strontium gallium arsenide Sr₃Ga₂As₄ (C2/c, no. 15)
functional: r2SCAN with spin-orbit coupling
E_inv (r2SCAN, negative for inverted bands): 1.25 eV